DFT results

- Ca6Se3TeS2 (C2/m): GGA-PBEsol hole eff. mass (directional harmonic avg.) 0.423 m_e, shear modulus (VRH average) 34.46 GPa, Hill-averaged Young's modulus 84.65 GPa, Poisson's ratio from the Hill-averaged bulk and shear moduli 0.228, polycrystalline P-wave velocity 5.168 km s⁻¹
- Sn2HfS2Se4 (P3m1): vdW-DF3-opt2 hole eff. mass (directional harmonic avg.) 0.600 m_e
- CsNaO (P4/nmm): GGA-PBEsol (remark: doubtful) hole eff. mass (directional harmonic avg.) 1.302 m_e
- C4S6 (P21/c): rVV10 hole eff. mass (directional harmonic avg.) 1.798 m_e
- ordered Hg0.5Zn0.5S (Pna2_1): r²SCAN hole eff. mass (directional harmonic avg.) 0.310 m_e
- Al2SeS (P2/m): r²SCAN hole eff. mass (directional harmonic avg.) 1.026 m_e
- CsK3Au2BiSb (Pm): MGGAC (remark: doubtful) hole eff. mass (directional harmonic avg.) 2.692 m_e
- Na2LiSe3 (Cm): AK13 (remark: doubtful) hole eff. mass (directional harmonic avg.) 1.752 m_e
- Mg4SnSe5 (Immm): GGA-PBEsol hole eff. mass (directional harmonic avg.) 0.207 m_e, shear modulus (VRH average) 37.40 GPa, Hill-averaged Young's modulus 93.35 GPa, Poisson's ratio from the Hill-averaged bulk and shear moduli 0.248, polycrystalline P-wave velocity 4.887 km s⁻¹
- C3H6WN2O6 (P2_1/m): r²SCAN hole eff. mass (directional harmonic avg.) 6.649 m_e
- Cd3MgSTe3 (R3m): GGA-PBEsol hole eff. mass (directional harmonic avg.) 0.190 m_e, shear modulus (VRH average) 13.59 GPa, Hill-averaged Young's modulus 36.86 GPa, elastic tensor component C11 64.65 GPa, elastic tensor component C12 32.65 GPa
- Sc2Al3BN6 (R3), under biaxial strain of +2% in the (0001) plane: r²SCAN hole eff. mass (directional harmonic avg.) 1.454 m_e, strain energy per atom 7.635 meV atom⁻¹, average in-plane normal stress (+ tensile, − compressive) 5.846 GPa
- Na2AuCoO4 (Pm), under biaxial strain of +2% in the (100) plane, other dimensions fixed: GGA-PBEsol (remark: doubtful) hole eff. mass (directional harmonic avg.) 4.452 m_e
- ordered Ge0.5Sn2.5N4 (F-43m): GGA-PBEsol (remark: doubtful) hole eff. mass (directional harmonic avg.) 0.750 m_e
- Ba8SbAs3H4 (I4mm): HSE06 hole eff. mass (directional harmonic avg.) 0.423 m_e, ΔH_mix relative to Ba2SbH (P4/nmm) and Ba2AsH (P4/nmm) 6.011 meV atom⁻¹
- KBrCl2 (R-3m): TASK hole eff. mass (directional harmonic avg.) 1.852 m_e
- C16H22Br6F2As2Sn (P-1): rVV10 (remark: doubtful) hole eff. mass (directional harmonic avg.) 2.959 m_e
- AgCdPS4 (I-4), keeping the NaCdPS4 lattice: TPSS (remark: doubtful) hole eff. mass (directional harmonic avg.) 1.097 m_e
- Al2CO (P-4m2): GGA-PBEsol hole eff. mass (directional harmonic avg.) 0.693 m_e, shear modulus (VRH average) 92.02 GPa, Hill-averaged Young's modulus 230.6 GPa, structural energy difference relative to the R-3m form 42.64 meV atom⁻¹, Poisson's ratio from the Hill-averaged bulk and shear moduli 0.253
- C19H14F6N2 (P-1), at 1 GPa: optB88-vdW (remark: doubtful) hole eff. mass (directional harmonic avg.) 4.364 m_e
- Al2Se3S2 (Cm), [010] axis strained uniaxially by +1%: optB88-vdW hole eff. mass (directional harmonic avg.) 2.530 m_e
- HgIn2PbI3Cl (Cm): GGA-PBEsol hole eff. mass (directional harmonic avg.) 0.600 m_e, ΔH_mix relative to HgIn2PbCl4 (C2/m) and HgIn2PbI4 (C2/m) -4.589 meV atom⁻¹
- Sr3Ge2O7 (I4/mmm), [110] axis strained uniaxially by -3%: GGA-PBEsol hole eff. mass (directional harmonic avg.) 1.066 m_e, strain energy per atom 9.480 meV atom⁻¹, uniaxial normal stress (compression negative) -8.302 GPa
- Na3P (Pm-3m): revTPSS hole eff. mass (directional harmonic avg.) 1.472 m_e
- Ge2H6O2S (Cmcm): r²SCAN+D3(BJ) hole eff. mass (directional harmonic avg.) 1.442 m_e
- Ge4SiC3 (Pmm2): rev-vdW-DF2 (remark: doubtful: the gap is so narrow that the bands may be inverted) hole eff. mass (directional harmonic avg.) 0.243 m_e
- GaSF (P3m1), at a pressure of 0.5 GPa: rVV10 hole eff. mass (directional harmonic avg.) 1.719 m_e
- BaHfPb2O6 (P4mm): r²SCAN (remark: doubtful: two programs disagree under PBEsol) hole eff. mass (directional harmonic avg.) 0.753 m_e
- Li3Nb2BiO9 (P-3m1): GGA-PBEsol hole eff. mass (directional harmonic avg.) 1.684 m_e
- CsBaSb (P6_3/mmc): LMBJ hole eff. mass (directional harmonic avg.) 0.221 m_e
- Ge3Cl2Br4 (P-3m1), under biaxial strain of +2.4% in the (0001) plane: LDA hole eff. mass (directional harmonic avg.) 1.193 m_e
- LiCuAl2Se4 (I-4): GGA-PBEsol hole eff. mass (directional harmonic avg.) 0.580 m_e